Q: What does DFT (LDA) give for MgCu4Sn-type MgYNi4?
A: The unit cell volume (Z = 4) is 317.1 Å³.

Task: estimate the RPBE result for B2 ZrRu [Pm-3m].
Answer: unit cell volume (Z = 1) 35.60 Å³

Task: estimate the DFT (r2SCAN) result for Na2ZnGaF8 [Cmmm].
Answer: unit cell volume (Z = 2) 299.5 Å³

Task: estimate the DFT (r2SCAN) result for silica [R-3m].
Answer: unit cell volume (hexagonal axes, 36 atoms) 540.7 Å³

Q: What does DFT (r2SCAN) give for Sr4CaAg [P4/mmm]?
A: The unit cell volume is 267.4 Å³, the number of formula units Z is 1 and the volume per atom is 44.56 Å³.

Task: estimate the DFT-PBEsol result for TiV3ZnAlC2 [Cm].
Answer: unit cell volume 385.4 Å³ and number of formula units Z 4

Q: What does DFT-PBEsol give for ScIrSi3 [I4mm]?
A: The unit cell volume is 160.8 Å³, the number of formula units Z is 2 and the volume per atom is 16.08 Å³.

Task: estimate the SevenNet-l3i5 (machine-learned potential) result for TaHfW3 [I4mm].
Answer: unit cell volume (Z = 2) 176.0 Å³